{"compound": "Mg8RhZn2", "space_group": "C2/m, No. 12", "method": "r²SCAN", "shortest Mg–Rh bond length [Å]": 2.66, "shortest Mg–Zn bond length [Å]": 2.76}
{"compound": "SrMo6S8", "space_group": "R-3, No. 148", "method": "r²SCAN", "shortest Mo–S bond length [Å]": 2.39, "shortest Sr–S bond length [Å]": 2.87}
{"compound": "Ag3CuF8", "space_group": "C222, No. 21", "method": "r²SCAN", "shortest Cu–F bond length [Å]": 1.90, "shortest Ag–F bond length [Å]": 2.10}
{"compound": "La2Ir3GaSi4", "space_group": "P-4m2", "method": "r²SCAN", "shortest Ir–Si bond length [Å]": 2.41, "shortest Ga–Si bond length [Å]": 2.54, "shortest La–Si bond length [Å]": 3.21}
{"compound": "Tl3ZrSb3S8", "space_group": "R-3m, No. 166", "method": "r2SCAN+rVV10", "shortest Zr–S bond length [Å]": 2.60, "shortest Sb–S bond length [Å]": 2.73, "shortest Tl–S bond length [Å]": 3.13}
{"compound": "Ca2CeHfAs4", "space_group": "P2/m, No. 10", "method": "r²SCAN", "shortest Hf–As bond length [Å]": 2.75, "shortest Ce–As bond length [Å]": 2.88, "shortest Ca–As bond length [Å]": 2.94}
{"compound": "CuAg2In4", "space_group": "C2/m, No. 12", "method": "r²SCAN", "shortest Cu–In bond length [Å]": 2.66, "shortest Cu–Ag bond length [Å]": 2.72}
{"compound": "SrBiFeO4", "space_group": "P21/m, No. 11", "method": "r2SCAN+U", "shortest Fe–O bond length [Å]": 1.83, "shortest Bi–O bond length [Å]": 2.11, "shortest Sr–O bond length [Å]": 2.40}
{"compound": "Mo2AsS2", "space_group": "P21/m, No. 11", "method": "r²SCAN", "shortest Mo–S bond length [Å]": 2.34, "shortest Mo–As bond length [Å]": 2.69}
{"compound": "FeCo5Pt12", "space_group": "Cmmm, No. 65", "method": "r²SCAN", "shortest Co–Pt bond length [Å]": 2.62, "shortest Fe–Pt bond length [Å]": 2.63}
{"compound": "ScRuSb2", "space_group": "P4/nmm, No. 129", "method": "r²SCAN", "shortest Ru–Sb bond length [Å]": 2.61, "shortest Sc–Ru bond length [Å]": 3.04, "nearest-neighbour Sb–Sb distance [Å]": 3.06}
{"compound": "Cs2NbAtBr5", "space_group": "Fmm2, No. 42", "method": "r2SCAN+rVV10", "shortest Nb–Br bond length [Å]": 2.55, "shortest Nb–At bond length [Å]": 2.92, "shortest Cs–Br bond length [Å]": 3.82}
{"compound": "AgInSnBr6", "space_group": "P42nm, No. 102", "method": "r2SCAN+rVV10", "shortest In–Br bond length [Å]": 2.70, "shortest Ag–Br bond length [Å]": 2.81, "shortest Sn–Br bond length [Å]": 2.93}
{"compound": "Na4ZnCr3O8", "space_group": "R-3m, No. 166", "method": "r2SCAN+U", "shortest Cr–O bond length [Å]": 1.98, "shortest Zn–O bond length [Å]": 2.09, "shortest Na–O bond length [Å]": 2.29}
{"compound": "K2AgCeCl8", "space_group": "P-1, No. 2", "method": "r2SCAN+rVV10", "shortest Ag–Cl bond length [Å]": 2.39, "shortest Ce–Cl bond length [Å]": 2.60, "shortest K–Cl bond length [Å]": 3.04}
{"compound": "Ag2HgTcF8", "space_group": "P2/m, No. 10", "method": "r²SCAN", "shortest Tc–F bond length [Å]": 1.94, "shortest Hg–F bond length [Å]": 2.03, "shortest Ag–F bond length [Å]": 2.42}
{"compound": "Ga2TeSeS", "space_group": "Cc, No. 9", "method": "r2SCAN+rVV10", "shortest Ga–Se bond length [Å]": 2.34, "shortest Ga–S bond length [Å]": 2.35, "shortest Ga–Te bond length [Å]": 2.60}
{"compound": "TlPbGeTe3", "space_group": "P21/m, No. 11", "method": "r2SCAN+rVV10", "shortest Ge–Te bond length [Å]": 2.64, "shortest Pb–Te bond length [Å]": 3.05, "shortest Tl–Te bond length [Å]": 3.35}
{"compound": "CaNiSi2", "space_group": "R-3m, No. 166", "method": "r²SCAN", "shortest Ni–Si bond length [Å]": 2.32, "shortest Ca–Si bond length [Å]": 3.02}
{"compound": "CsCdP3O9", "space_group": "Pnma, No. 62", "method": "r²SCAN", "shortest P–O bond length [Å]": 1.47, "shortest Cd–O bond length [Å]": 2.24, "shortest Cs–O bond length [Å]": 3.13}
{"compound": "K3TlPd3O8", "space_group": "C2/m, No. 12", "method": "r²SCAN", "shortest Pd–O bond length [Å]": 2.01, "shortest Tl–O bond length [Å]": 2.24, "shortest K–O bond length [Å]": 2.55}
{"compound": "Hf3Al3N", "space_group": "Fd-3m, No. 227", "method": "r²SCAN", "shortest Hf–N bond length [Å]": 2.26, "nearest-neighbour Al–Al distance [Å]": 2.64}
{"compound": "KClF4", "space_group": "I4/mcm, No. 140", "method": "r²SCAN", "shortest Cl–F bond length [Å]": 1.82, "shortest K–F bond length [Å]": 2.72}
{"compound": "CaZnIn5", "space_group": "P4/mmm", "method": "r²SCAN", "shortest Zn–In bond length [Å]": 2.86, "nearest-neighbour In–In distance [Å]": 3.09, "shortest Ca–In bond length [Å]": 3.28}